Computed values

B8 O1 in Cm
functional: r2SCAN
vibrational entropy at 50 K: 0.0 J/(mol K)
vibrational entropy at 100 K: 2.7 J/(mol K)
vibrational entropy at 200 K: 18.9 J/(mol K)
vibrational entropy at 298 K: 46.8 J/(mol K)
vibrational entropy at 600 K: 141.3 J/(mol K)
vibrational entropy at 1000 K: 237.6 J/(mol K)

half-Heusler TiCoAs in F-43m
functional: r2SCAN
molar heat capacity at constant volume at 50 K: 7.8 J/(mol K)
molar heat capacity at constant volume at 100 K: 32.4 J/(mol K)
molar heat capacity at constant volume at 200 K: 58.8 J/(mol K)
molar heat capacity at constant volume at 298 K: 66.9 J/(mol K)
molar heat capacity at constant volume at 600 K: 72.6 J/(mol K)
molar heat capacity at constant volume at 1000 K: 74.1 J/(mol K)